Simulation summary

r²SCAN run on MgAlO(PO4) (P21/c) finished: high-frequency edge of the phonon DOS = 1247 cm⁻¹, highest zone-centre LO frequency = 1247 cm⁻¹, DOS-weighted average phonon frequency ωav = 514 cm⁻¹, Debye temperature from the first moment of the phonon density of states = 986 K, largest frequency gap in the phonon band structure = 118 cm⁻¹, zero-point energy correction = 95.6 meV atom⁻¹
r²SCAN run on FeNi4Y (Cmmm, orthorhombic), (010) surface, outermost layer Ni, subsurface 2 Ni and, on the other side, outermost layer YFe, subsurface Ni finished: mean surface excess energy per unit area = 2.09 J m-2, mean direction-averaged surface stress (tensile positive) = 1.1 N/m
r²SCAN with HSE06 band edges run on RbPt2S3 (R-3m), interstitial H finished: ZPL position for hole capture by a center of charge 0 = 1.13 eV, reorganization energy for hole capture by the q = 0 defect = 0.55 eV, Eem (radiative h⁺ capture, initial charge 0) = 0.57 eV, free-to-bound emission linewidth at 300 K (hole capture in charge state 0) = 0.41 eV
r²SCAN run on K4CuV5O15Cl (P4) finished: shortest V–O bond length = 1.58 Å, shortest Cu–O bond length = 1.94 Å, shortest Cu–Cl bond length = 2.54 Å, shortest K–O bond length = 2.82 Å
r²SCAN run on Pd2YZn9 (I4_1/amd, tetragonal) finished: density of states at the Fermi energy = 0.44 per eV per atom
PBEsol run on AlIrLiTa (F-43m, cubic) finished: formation energy = -0.67 eV per atom
r²SCAN run on Ag2CuGaSe4 (I-4, tetragonal) finished: K0 = 62 GPa
r²SCAN run on Cu2GaInSe4 (I-42m, tetragonal), absolute temperature 300 K finished: 50% thermal conductivity accumulation frequency = 28 cm⁻¹, 90% thermal conductivity accumulation frequency = 70 cm⁻¹
HSE06 run on As7BGa6 (R3m, rhombohedral), in the Al6BAs7 lattice finished: calculated band-gap energy = 0.64 eV
r²SCAN run on CoGa3Sc3Sn2 (P-62m, hexagonal) finished: shortest Co–Ga bond length = 2.55 Å, shortest Sc–Co bond length = 2.58 Å, shortest Ga–Sn bond length = 2.80 Å
r²SCAN run on B4MoNi2Ta3 (Amm2, orthorhombic) finished: magnetic moment = 0.00 Bohr magnetons per atom
LDA run on AsB2N (P-4m2, tetragonal), +1.5% (001) biaxial strain finished: wavenumber of the lowest-lying optical phonon at the Brillouin zone centre (negative if imaginary) = 311.2 cm⁻¹
r²SCAN run on SrScAu2 (P4/mmm) finished: Fermi-level DOS including spin-orbit effects = 0.72 per eV per atom
r²SCAN with HSE06 band edges run on CdCu2GeSSe3 (Cm, monoclinic), H interstitial defect, in the growth limit that most favours this defect (remark: further charges may be stable) finished: formation energy in the +1 charge state with the Fermi level at the valence band maximum = 0.97 eV, formation energy in the -1 charge state with the Fermi level at the valence band maximum = 2.82 eV
r²SCAN+rVV10 run on GaInTe4Zn (I-4, tetragonal), absolute temperature 600 K finished: wavenumber below which modes carry 50% of the heat in a polycrystal with 100 nm grains = 35 cm⁻¹, wavenumber below which modes carry 90% of the heat in a polycrystal with 100 nm grains = 66 cm⁻¹
r²SCAN run on Mn9ScW2 (C2, monoclinic) finished: 3d orbital population per Sc atom (occupied states) = 2.0, band center ε_3d − EF of occupied Sc states = -1.96 eV, 5d orbital population per W atom (occupied states) = 5.2, band center ε_5d − EF of occupied W states = -2.15 eV, 3d orbital population per Mn atom (occupied states) = 5.7, band center ε_3d − EF of occupied Mn states = -3.02 eV
r²SCAN+rVV10 run on CoK5O2Te (P4/mmm, tetragonal) finished: electron eff. mass (ab plane) = 0.83 m_e, electron effective mass along the c axis = 1.1 m_e
HSE06 run on CuO3Ta (C2/m, monoclinic), (001) surface, outermost layer a half layer of Cu, subsurface O, from the bulk band edges finished: valence band maximum below the vacuum level = 6.17 eV
r²SCAN+rVV10 run on CuC6O4N8H4 (P-1) finished: dE_g/dP = -37.2 meV/GPa, calculated band gap volume deformation potential = 0.88 eV, calculated volume deformation potential of the minimum direct band gap = 0.87 eV, volume dependence of the magnetic moment, ∂ln m/∂ln V = 0.08, K = 23.6 GPa
r²SCAN run on B4CoMg (Pbam, orthorhombic) finished: ε2^inter(3 eV) = 13, ε2^inter(5 eV) = 8.6
PBEsol run on AlBe2GaN6Si2 (P1, triclinic) finished: εs = 9.4
r²SCAN run on AgCsO3Ti (C2/c, monoclinic) finished: V/N = 18.9 Å^3/atom
HSE06 run on CuMg2Sc2 (I4/mmm, tetragonal) finished: DOS within ~0.4 eV of EF = 0.536 states/eV per atom
HSE06 run on CdMg4O5 (I4/m, tetragonal), in the Mg4ZnO5 lattice finished: calculated band-gap energy = 4.46 eV